CaPtP [P-6m2, hexagonal] was studied in r²SCAN+rVV10, where its crystal density equals 7.48 g/cm3, its E_compound − E_competing phases equals 25 meV per atom, its E_coh equals 5.21 eV/atom and its electronic DOS g(E_F) equals 0.39 per eV per atom.
NbV2Sn [P4_2/mmc, tetragonal] was studied in r²SCAN+rVV10, where its crystal density equals 7.81 g/cm3, its E_coh equals 5.16 eV/atom and its electronic DOS g(E_F) equals 0.787 per eV per atom.
Within r²SCAN+D4, LuO(OH) [Pmn2_1, orthorhombic] is found to have a crystal density of 8.00 g/cm3 and an E_compound − E_competing phases of 30 meV per atom.
Within DFT (r2SCAN), CsRbAu [Pnma] is found to have a crystal density of 4.95 g/cm3, an E_compound − E_competing phases of 49 meV per atom, an E_coh of 1.82 eV/atom and an electronic DOS g(E_F) of 0.91 per eV per atom.